{"formula": "MgScGe", "sg": "Pnma, #62", "xc": "PBE", "total magnetic moment [μB/formula unit]": 0.00}
{"formula": "LaFeO2S", "sg": "P4/mmm", "xc": "PBE", "remark": "another spin order may be lower", "magnetic moment [μB per formula unit]": 3.34}